Simulation summary

LiScSi<sub>2</sub>O<sub>6</sub> (space group No. 15) by r2SCAN+rVV10 => cell volume V (Z = 4) 436.8 Å³
B<sub>2</sub>AsP (space group No. 8) by r2SCAN+D3(BJ) => cell volume V (16 atoms) 199.7 Å³
CdAg2VS4 (space group I-4) by DFT-r2SCAN => cell volume V (Z = 2) 364.6 Å³, volume per atom 22.79 Å³
magnesium metasilicate (space group No. 12) by rigid-ion Morse (force field) => cell volume V 190.0 Å³, number of formula units Z 4, volume per atom 9.498 Å³
BST 50/50 (space group No. 44) by PW91 => cell volume V 256.7 Å³, number of atoms in the cell 20
intermetallic Mg<sub>4</sub>NbPd<sub>5</sub> (space group No. 123) by PET-MAD-S 1.6 (machine-learned potential) => cell volume V (Z = 1) 157.9 Å³
SrMg<sub>2</sub>P<sub>2</sub>O<sub>8</sub> (space group No. 147) by DFT-PBEsol => cell volume V 185.9 Å³, number of atoms in the cell 13
zinc monoxide (space group No. 216) by SevenNet-0 (machine-learned potential) => cell volume V 99.33 Å³, number of atoms in the cell 8, volume per atom 12.42 Å³
titanium molybdenum nitride (TiMoN) (space group No. 119) by DFT-PBE => cell volume V (Z = 4) 145.1 Å³
BaTeI (space group Immm) by DFT-PBEsol => cell volume V 501.2 Å³, number of atoms in the cell 12, volume per atom 41.76 Å³
cesium rhenium oxide (Cs<sub>3</sub>ReO<sub>4</sub>) (space group No. 121) by DFT (LDA) => cell volume V 350.1 Å³, number of formula units Z 2, volume per atom 21.88 Å³
SiGe<sub>3</sub>O<sub>8</sub> (space group No. 81) by PET-OMAD-S+D3(BJ) (machine-learned potential) => cell volume V 181.3 Å³, number of formula units Z 1